With HSE06 hybrid DFT, we obtain for Cs2CaMgAs2 (space group P-4m2) a frequency of the lowest Γ-point optical mode (negative values denote imaginary frequencies) of 51.75 cm^-1.